Calculated properties

Formula	Symmetry	Method	Change of the mean refractive index with pressure [10⁻³ per GPa]	Largest stress-optic coefficient [per TPa]	Largest acousto-optic figure of merit for longitudinal sound [10⁻¹⁵ s³/kg]	Largest Brillouin figure n⁷p²/ρv [10⁻⁹ m² s/kg]
Na2SnCl4	Fmm2	r2SCAN+rVV10	64.85	86.59	256.60	5992